r2SCAN + SOC run on Ni8Pd2Cu (P-1) finished: orbital moment of Pd with magnetisation in the [1 0.80 0.86] direction = 0.018 Bohr magnetons, orbital moment of Pd with magnetisation in the [1 0.29 −0.86] direction = 0.019 Bohr magnetons